1. fluorite-type PtSn2 in Fm-3m: DFT (PBE) volume of the conventional unit cell (Z = 4) 285.5 Å³
2. cubic MgHfIrIn in #216: SCAN volume of the conventional unit cell 281.6 Å³, number of formula units Z 4
3. Ga5P3As2 in I-4m2: PET-OMAD-S+D3(BJ) (machine-learned potential) volume of the conventional unit cell 409.7 Å³, number of formula units Z 2
4. pseudobrookite-type aluminium titanate: r2SCANh volume of the conventional unit cell 321.9 Å³, number of formula units Z 4
5. NaCuInGaTe4 in I-4: DFT (PBEsol) volume of the conventional unit cell 504.9 Å³, number of atoms in the cell 16, volume per atom 31.56 Å³
6. monoclinic Ta₅Pt in #10: DFT (PBEsol) volume of the conventional unit cell (6 atoms) 102.6 Å³
7. hexagonal V₂CN in #194: DFT (r2SCAN) volume of the conventional unit cell 141.6 Å³, number of formula units Z 4
8. tetragonal Y₂AsPS₈ in #119: SevenNet-l3i5 (machine-learned potential) volume of the conventional unit cell (24 atoms) 612.6 Å³, volume per atom 25.53 Å³
9. tetragonal NaLaNb₂O₇ in #119: DFT (r2SCAN) volume of the conventional unit cell (22 atoms) 322.7 Å³
10. trigonal TiTa₂WN₄ in #156: rev-vdW-DF2 volume of the conventional unit cell 83.24 Å³, number of atoms in the cell 8, volume per atom 10.41 Å³
11. tetragonal CaSn₂As in #123: DFT (r2SCAN) volume of the conventional unit cell 99.57 Å³, number of atoms in the cell 4
12. monoclinic CH₃Cl in #14: HSE06+D3(BJ) volume of the conventional unit cell (Z = 4) 258.1 Å³
13. tetragonal PtS (platinum monosulfide) in #84: GFN1-xTB (tight binding) volume of the conventional unit cell 284.6 Å³, number of atoms in the cell 16
14. cubic Ca₆BiSiN₂ in #225: DFT (LDA) volume of the conventional unit cell 849.7 Å³, number of formula units Z 4
15. Cd2Hg3STe4 in Cm: Stillinger-Weber (force field) volume of the conventional unit cell 636.0 Å³, number of formula units Z 2
16. triclinic TeF₅ in #1: r2SCAN+D4 volume of the conventional unit cell 191.2 Å³, number of formula units Z 2